| formula | space group | case | method | remark | result |
|---|---|---|---|---|---|
| Hf2AlGe4 | P-4m2, no. 115 | - | PET-OMat-S (machine-learned potential) | - | Hill-averaged shear modulus G_H 50.47 GPa; Young's modulus (Voigt–Reuss–Hill average) 129.0 GPa; stiffness matrix element C11 165.4 GPa; stiffness matrix element C12 71.15 GPa; stiffness matrix element C13 71.37 GPa; stiffness matrix element C33 121.3 GPa |
| beta-Yb2Si2O7 | - | - | r²SCAN | - | net magnetic moment μ 0.00 μ_B/atom |
| CuSnTe2 | P2/m | - | r²SCAN+rVV10 | - | second-order elastic constant C44 16.2 GPa; second-order elastic constant C55 20.0 GPa; second-order elastic constant C66 16.3 GPa; second-order elastic constant C15 2.5 GPa; second-order elastic constant C25 10.9 GPa; second-order elastic constant C35 0.5 GPa |
| ZrTa3C4 | Pm-3m, no. 221 | - | r²SCAN | - | ω_p 7.3 eV; Fermi-surface rms of the electron group velocity 0.91 ×10⁶ m/s; spin-summed density of states at the Fermi energy 0.29 per eV per atom; electron–phonon coupling constant λ 0.84; transport electron-phonon coupling constant 1.13; phonon energy at which the cumulative transport electron-phonon coupling reaches half its total 14 meV |
| Y4BiTeSe2 | P2/m | - | r²SCAN+rVV10 | - | second-order elastic constant C44 61.3 GPa; second-order elastic constant C55 61.2 GPa; second-order elastic constant C66 43.2 GPa; second-order elastic constant C15 -26.3 GPa; second-order elastic constant C25 26.5 GPa; second-order elastic constant C35 0.0 GPa |
| SrYAuTe3 | Pnma, no. 62 | - | r²SCAN+rVV10 | - | average atomic basin volume of strontium from Bader analysis 20.1 Å^3; average atomic basin volume of yttrium from Bader analysis 16.0 Å^3; average atomic basin volume of gold from Bader analysis 24.5 Å^3; average atomic basin volume of tellurium from Bader analysis 41.0 Å^3 |
| Si | - | Au_{i} migration, charge state +1 | RPA+ on HSE06's orbitals | - | migration energy E_m for 3D transport 0.12 eV |
| Mn2ZrGe4O12 | P4/nbm, no. 125 | - | r²SCAN+U | - | largest on-site spin moment (sphere-integrated) 4.22 μ_B; mean spin splitting ⟨ΔE_s⟩ of the filled bands (topmost 1 eV) 0.008 eV; mean spin-splitting energy over the first 1 eV of the unoccupied bands 0.017 eV; altermagnetic stabilisation energy, min E_other − min E_AM 0.5 meV per magnetic atom |
| Zr2Nb2CN3 | P4mm, no. 99 | - | OFR2 | - | calculated E_g 0.00 eV |
| ScCoZn | P31m, no. 157 | neutral Sc vacancy (V_{Sc}), 27 atoms per supercell | GGA-PBEsol | - | electronic density of states near the Fermi level (within about 0.4 eV) 0.806 states/eV per atom; spin polarization near the Fermi level -11.28 %; net magnetic moment of the simulation cell (spin only) 1.792 μ_B; largest atomic spin magnetic moment 1.097 μ_B |
| K2ThMo3O12 | C2/c | - | r²SCAN | - | band gap pressure coefficient -16.8 meV/GPa; calculated change in band gap per unit volumetric strain 0.64 eV; calculated change in the smallest direct energy gap per unit volumetric strain 0.66 eV; inverse volume compressibility 38.2 GPa |
| cassiterite (SnO2) | - | Zn on the Sn site neighboring Zn on the Sn site (Zn_{Sn}–Zn_{Sn}) | PBE0 | the host may rearrange around Zn_Sn–Zn_Sn(-1) | binding energy E_b (energy cost of separating the pair) for (Zn_{Sn}–Zn_{Sn})′ from Zn_{Sn}′ + Zn_{Sn}^{×} 1.66 eV |
| Cd2ZnCl6 | C2/c, no. 15 | - | r²SCAN+rVV10 | - | zz component of the Cd electric-field-gradient tensor in its principal axis system 8.08 ×10²¹ V/m²; EFG asymmetry parameter η at the Cd site 0.97; zz component of the Zn electric-field-gradient tensor in its principal axis system 5.14 ×10²¹ V/m²; EFG asymmetry parameter η at the Zn site 0.85; Zn quadrupolar coupling magnitude 15.2 MHz; highest zero-field quadrupole resonance frequency of the Zn nuclei 4.11 MHz |
| C4H14Al2N2O10P2 | P21/c, no. 14 | - | r²SCAN+rVV10 | - | minimum H–O interatomic distance 0.96 Å; minimum N–H interatomic distance 1.05 Å; minimum H–C interatomic distance 1.09 Å; minimum P–O interatomic distance 1.52 Å; minimum Al–O interatomic distance 1.79 Å |
| TaTe3 | P21/m, no. 11 | - | r²SCAN+rVV10 | - | real part ε_1 of the complex permittivity for 633 nm light 5.1; dielectric loss factor ε″ at 633 nm wavelength 13 |
| beta-Si3N4 | P63/m | Ge on Si's site next to Mg on Si's site | r²SCAN | Ge_Si–Mg_Si(-4) has rearranged away from the named sites; some electrons of Ge_Si–Mg_Si(-4) may be the host's own; Ge_Si–Mg_Si(-4) may not be converged | metastable (3-/4-) thermodynamic transition level above the valence band edge 3.58 eV |